## Nb3Sb3O13 (space group Cm)
r2SCAN results
remark: has imaginary modes
optical dielectric constant: 4.56
real part of the refractive index: 2.13
birefringence magnitude: 0.211
reflectance in the transparent region below the gap: 0.131
electronic part of the polarisability (αel): 38.2 Å³ per formula unit
highest polar LO phonon frequency: 907 cm-1

## SrY2S4 (space group Pnma)
HSE06 results
optical dielectric constant: 5.23
real part of the refractive index: 2.29
birefringence magnitude: 0.061
reflectance in the transparent region below the gap: 0.153
electronic part of the polarisability (αel): 24.1 Å³ per formula unit

## GaCrTeO6 (space group P42nm)
HSE06 results
optical dielectric constant: 4.24
real part of the refractive index: 2.06
birefringence magnitude: 0.131
reflectance in the transparent region below the gap: 0.120
electronic part of the polarisability (αel): 11.6 Å³ per formula unit

## Zn5SeS4 (space group P3m1, #156)
HSE06 results
optical dielectric constant: 5.28
real part of the refractive index: 2.30
birefringence magnitude: 0.020
reflectance in the transparent region below the gap: 0.155
electronic part of the polarisability (αel): 28.3 Å³ per formula unit

## Cu3DyPb2Sr2O8 (space group P4/mmm, #123)
r2SCAN and PBEsol+U results
remark: has imaginary modes
optical dielectric constant: 7.27
real part of the refractive index: 2.70
birefringence magnitude: 0.270
reflectance in the transparent region below the gap: 0.211
electronic part of the polarisability (αel): 36.8 Å³ per formula unit
highest polar LO phonon frequency: 670 cm-1

## Sr3O5C (space group I4/mcm, #140)
r2SCAN results
remark: has imaginary modes
optical dielectric constant: 3.34
real part of the refractive index: 1.83
birefringence magnitude: 0.004
reflectance in the transparent region below the gap: 0.086
electronic part of the polarisability (αel): 12.2 Å³ per formula unit
highest polar LO phonon frequency: 1066 cm-1

## KPt2Se3 (space group R-3m)
r2SCAN and r2SCAN+rVV10 results
optical dielectric constant: 9.10
ionic part of the relative permittivity: 2.03
real part of the refractive index: 3.02
birefringence magnitude: 1.183
reflectance in the transparent region below the gap: 0.252
electronic part of the polarisability (αel): 26.0 Å³ per formula unit

## Ti4La4BaO15 (space group P3c1, #158)
r2SCAN results
optical dielectric constant: 5.31
min ω_opt(Γ): 43 cm-1
frequency of the highest optical mode at the Γ point (LO–TO splitting included): 790 cm-1
mean polar phonon frequency: 95 cm-1

## Rb2ScSi4O10F (space group I4/m)
HSE06 results
optical dielectric constant: 2.43
real part of the refractive index: 1.56
birefringence magnitude: 0.023
reflectance in the transparent region below the gap: 0.048
electronic part of the polarisability (αel): 20.5 Å³ per formula unit

## Co2BaSi2O7 (space group C2/c, #15)
HSE06 results
optical dielectric constant: 3.03
real part of the refractive index: 1.74
birefringence magnitude: 0.027
reflectance in the transparent region below the gap: 0.073
electronic part of the polarisability (αel): 15.4 Å³ per formula unit

## CuBi2KS4 (space group Cmc21, #36)
r2SCAN results
optical dielectric constant: 9.91
ionic part of the relative permittivity: 84.3
real part of the refractive index: 3.15
birefringence magnitude: 0.378
reflectance in the transparent region below the gap: 0.268
electronic part of the polarisability (αel): 35.6 Å³ per formula unit

## potassium tetrabromoplatinate(II) (K2PtBr4) (space group P4/mmm, #123)
HSE06 results
optical dielectric constant: 2.95
real part of the refractive index: 1.72
birefringence magnitude: 0.183
reflectance in the transparent region below the gap: 0.070
electronic part of the polarisability (αel): 21.4 Å³ per formula unit

## NbSrF7 (space group P21/m, #11)
HSE06 results
optical dielectric constant: 2.39
real part of the refractive index: 1.55
birefringence magnitude: 0.029
reflectance in the transparent region below the gap: 0.046
electronic part of the polarisability (αel): 8.90 Å³ per formula unit

## Cs3MnBr5 (space group I4/mcm)
HSE06 results
optical dielectric constant: 2.82
real part of the refractive index: 1.68
birefringence magnitude: 0.005
reflectance in the transparent region below the gap: 0.064
electronic part of the polarisability (αel): 31.1 Å³ per formula unit

## Rb3(B12H12)I (space group R-3m)
HSE06 results
optical dielectric constant: 2.85
real part of the refractive index: 1.69
birefringence magnitude: 0.004
reflectance in the transparent region below the gap: 0.066
electronic part of the polarisability (αel): 32.7 Å³ per formula unit

## CoCr2Se3S (space group Cm)
HSE06 results
optical dielectric constant: 10.9
real part of the refractive index: 3.31
birefringence magnitude: 0.302
reflectance in the transparent region below the gap: 0.287
electronic part of the polarisability (αel): 23.6 Å³ per formula unit

## ScMo2O7F (space group P2/c)
HSE06 results
optical dielectric constant: 4.00
real part of the refractive index: 2.00
birefringence magnitude: 0.169
reflectance in the transparent region below the gap: 0.111
electronic part of the polarisability (αel): 17.2 Å³ per formula unit

## strontium pyrotantalate (Sr2Ta2O7) (space group C2/m, #12)
r2SCAN results
optical dielectric constant: 3.09
min ω_opt(Γ): 75 cm-1
frequency of the highest optical mode at the Γ point (LO–TO splitting included): 918 cm-1

## VAg2F6 (space group P42/mnm, #136)
r2SCAN+U and HSE06 results
remark: has imaginary modes
optical dielectric constant: 2.68
real part of the refractive index: 1.64
birefringence magnitude: 0.006
reflectance in the transparent region below the gap: 0.058
electronic part of the polarisability (αel): 11.6 Å³ per formula unit
highest polar LO phonon frequency: 675 cm-1

## lithium disilicate (Li2Si2O5) (space group Ccc2, #37)
HSE06 results
optical dielectric constant: 2.37
real part of the refractive index: 1.54
birefringence magnitude: 0.012
reflectance in the transparent region below the gap: 0.045
electronic part of the polarisability (αel): 7.59 Å³ per formula unit
lab value: refractive index = 1.55 (orthorhombic, at 589 nm, middle principal value)

## RbNdTe2 (space group R-3m)
HSE06 results
optical dielectric constant: 5.74
real part of the refractive index: 2.39
birefringence magnitude: 0.358
reflectance in the transparent region below the gap: 0.169
electronic part of the polarisability (αel): 22.7 Å³ per formula unit

## MgIn2O4 (space group Imma)
HSE06 results
optical dielectric constant: 3.74
real part of the refractive index: 1.93
birefringence magnitude: 0.031
reflectance in the transparent region below the gap: 0.101
electronic part of the polarisability (αel): 10.0 Å³ per formula unit

## C2H2CaO4 (space group P43212)
HSE06 results
optical dielectric constant: 2.36
real part of the refractive index: 1.53
birefringence magnitude: 0.027
reflectance in the transparent region below the gap: 0.044
electronic part of the polarisability (αel): 7.64 Å³ per formula unit

## strontium metatantalate (SrTa2O6) (space group P-31m, #162)
r2SCANh results
optical dielectric constant: 3.62
min ω_opt(Γ): -6 cm-1
frequency of the highest optical mode at the Γ point (LO–TO splitting included): 780 cm-1